Calculated properties

We ran DFT-r2SCAN on NiRhCuSn in F-43m, #216 and found that its bare Drude plasma energy is 5.68 eV, its lowest volume plasmon energy E_p is 13.67 eV, its −Re(ε)/Im(ε) at a wavelength of 633 nm is 0.08, its solar absorptivity of the opaque material is 41 %, its luminous transmittance of a 10 nm thick film is 32 % and its average interband dielectric loss factor ε″ over the 800–2500 nm band is 21.
When Na3Mn2PuO6 in C2/m, #12 is calculated with r2SCAN+U, the spacing between the uppermost valence band and the next one of like spin is 0.00 eV.
We ran r2SCAN with spin–orbit coupling on FePt2Cu in Pmmm, #47 and found that its MAE per unit volume is 2.45 MJ/m³, its magnetic anisotropy ΔE is 0.84 meV per magnetic atom, its μ₀H_a is 7.2 T, its magnetic hardness parameter is 2.04, its theoretical maximum energy product is 147 kJ/m³ and its magnetic polarization J (spin only) is 0.86 T.
We ran DFT-PBEsol on Sr2LuPO6 in Fm-3m, #225 (input structure in space group C2/m) and found that its ε(0) is 21.
When a FeCoAs(10-10) slab in P-62m, #189 (Fe-terminated, with As beneath) is calculated with DFT-r2SCAN, the mean tensile surface stress (τ_11 + τ_22)/2 is 0.5 N/m.
We ran DD-RSH-CAM on Cl on Se's site in GeAsSe in Pnna and found that its zero-phonon line for hole capture in charge state 0 is 1.67 eV, its relaxation energy E_rel (hole capture, initial charge 0) is 0.65 eV, its mean phonon energy of the q → q + 1 hole-capture transition with q = 0 is 15 meV, its S (Huang–Rhys, lower bound) for h⁺ capture at q = 0 is 42.6, its classical barrier for nonradiative hole capture in charge state 0 is 0.41 eV and its luminescence band maximum for radiative capture of a hole by the defect with charge 0 is 1.03 eV.
We ran DFT-r2SCAN on Li2BaMg2Si2 in R-3m and found that its elastic constant C11 is 98.0 GPa, its elastic constant C12 is 18.0 GPa, its elastic constant C13 is 11.5 GPa, its elastic constant C33 is 99.7 GPa, its elastic constant C44 is 26.6 GPa and its elastic constant C14 is 4.1 GPa.
We ran DFT-r2SCAN on ScMg3Pd4 in P4/mmm, #123 and found that its maximum ρλ over the transport axes is 39.5 ×10⁻¹⁶ Ω m².
We ran DFT-r2SCAN on ZrTi5Al3 in P63/mcm and found that its highest spin moment in any atom-centred sphere is 0.61 μB and its energy difference E_non-AM − E_AM between the most stable non-altermagnetic and altermagnetic orders is -4.7 meV per magnetic atom.
When Zr2Ir6B in Fm-3m is calculated with DFT-r2SCAN, the DOS at the Fermi level is 0.36 per eV per atom.
We ran DFT-r2SCAN on HfFeIrAl in F-43m, #216 (remark: signs depend on the cell's orientation) and found that its piezoelectric matrix element d14 (strain-charge form) is -2.9 pC/N.
When Al on Zr's site in Ba2Zr7O16 in R-3 (site 18f at 0.0 0.37 0.88) is calculated with r2SCAN with HSE06 band edges (remark: further charges may be stable), the transition level ε(-/0) measured from the VBM is 1.10 eV and the transition level ε(-/0) measured down from the CBM is 4.32 eV.
When Tl2UO6 in P321, #150 is calculated with DFT-HSE06, the calculated smallest direct band-gap energy E_g,dir is 2.68 eV.
We ran DFT-r2SCAN on the (10-2) surface of La2NiOsO6 in P21/c and found that its surface energy per unit area is 1.3 J/m^2.
When CoPTe in Pmn2_1, #31 is calculated with DFT-r2SCAN, the interband part of Im ε(ω) at a photon energy of 3 eV is 23 and the interband part of Im ε(ω) at a photon energy of 5 eV is 12.
We ran optB86b-vdW on Zr3Ga3Al2 in Pmmm, #47 (+1.5% (100) biaxial strain) and found that its near-Fermi-level density of states (DOS, window half-width ≈ 0.2 eV) is 0.505 states/eV per atom.
When BaReO4F in C2/m, #12 is calculated with DFT-HSE06, the calculated smallest direct band-gap energy E_g,dir is 5.53 eV, the calculated band gap including spin-orbit coupling is 5.49 eV and the calculated spin-orbit-corrected direct band-gap energy is 5.49 eV.
When Sr2CaSbO6 in C2/m, #12 is calculated with DFT-r2SCAN, the DOS at the Fermi level is 0.65 per eV per atom.
When PuGa3 in P6_3/mmc, #194 is calculated with DFT-r2SCAN, the mean atoms-in-molecules (AIM) basin volume for Pu is 21.7 Å3 and the mean atoms-in-molecules (AIM) basin volume for Ga is 18.8 Å3.
When La3CrIn3Ge2 in P-62m is calculated with DFT-r2SCAN, the electric field gradient (EFG) V_zz at lanthanum nuclei is 5.58 ×10²¹ V/m², the lanthanum electric field gradient (EFG) asymmetry parameter is 0.44, the magnitude of the La quadrupole coupling constant is 27.8 MHz, the highest NQR transition frequency for La is 5.84 MHz, the electric field gradient (EFG) V_zz at chromium nuclei is -1.49 ×10²¹ V/m² and the chromium electric field gradient (EFG) asymmetry parameter is 0.00.
We ran r2SCAN+U on Ni3Rh2O6 in C2/m and found that its net magnetic moment μ is 0.0 μ_B/atom.
We ran r2SCAN+rVV10 on NbAu2(10-11) on a CaO(100) substrate (remark: this method failed a lab check: work of separation) and found that its ideal work of separation (W_sep) is 1.06 J/m^2.
When Tl2NpO4 in I4/mmm, #139 is calculated with DFT-HSE06, the calculated smallest direct band-gap energy E_g,dir is 2.80 eV.
When Cs3CuCl5 in Ibam is calculated with r2SCAN+rVV10, the μ_Cu is 0.60 μB.